HSE06 run on zirconium cobalt iridium antimonide (Zr2CoIrSb2) (space group Pm) finished: calculated smallest direct gap = 1.56 eV, calculated band gap with SOC = 1.28 eV, calculated SOC-corrected minimum direct gap = 1.44 eV
HSE06 run on KNaYF5 (space group C2/c) finished: calculated smallest direct gap = 8.45 eV, calculated band gap with SOC = 8.45 eV
HSE06 run on RbKNbBr6 (space group P-31c) finished: calculated smallest direct gap = 1.52 eV
HSE06 run on osmium germanide (Os2Ge3) (space group Pbcn) finished: calculated smallest direct gap = 1.28 eV, calculated band gap with SOC = 1.18 eV